Simulation summary

crystal; space group; method; result
strontium telluride (SrTe2); Pa-3; PBEsol+D3(BJ); unit cell volume (12 atoms) 451.7 Å³
AuSnBi intermetallic; P-43m; r²SCAN; unit cell volume (12 atoms) 325.8 Å³
Cs3Sc2Br9; P-3m1; r²SCAN+rVV10; "unit cell volume 468.9 Å³; number of atoms in the cell 14"
2H-aluminium phosphide; -; PBE; "unit cell volume 83.44 Å³; number of atoms in the cell 4"
zircon-type gadolinium orthoarsenate; -; r²SCAN; "unit cell volume 325.4 Å³; number of formula units Z 4"
Sr2C2I; C2/m; r²SCAN; unit cell volume (10 atoms) 256.5 Å³
LaRhIn2; Cmcm; r²SCAN; unit cell volume (16 atoms) 371.7 Å³
Ta4RuFe3; P4/mmm; PET-OMat-S (machine-learned potential); "unit cell volume 119.0 Å³; number of atoms in the cell 8; volume per atom 14.87 Å³"